{"compound": "Gd₁.₂₅Y₀.₇₅Ti₂O₇", "space_group": "Fd3̄m", "system": "randomly substituted solid solution", "method": "r²SCAN", "average magnitude of the local Gd spin moment (atomic spheres) [μ_B]": 6.82}
{"compound": "LaY₀.₇₅Pd₀.₂₅O₃", "space_group": "Pnma", "system": "randomly substituted solid solution", "method": "r²SCAN", "average magnitude of the local Pd spin moment (atomic spheres) [μ_B]": 0.28}
{"compound": "La1.5Gd0.5O3", "space_group": "P-3m1", "system": "random alloy", "method": "r²SCAN", "average magnitude of the local Gd spin moment (atomic spheres) [μ_B]": 6.85}
{"compound": "CaRu₀.₇₅Rh₀.₂₅O₃", "space_group": "Pnma", "system": "randomly substituted solid solution", "method": "r²SCAN", "average magnitude of the local Ru spin moment (atomic spheres) [μ_B]": 1.22, "average magnitude of the local Rh spin moment (atomic spheres) [μ_B]": 0.19, "average magnitude of the local O spin moment (atomic spheres) [μ_B]": 0.15}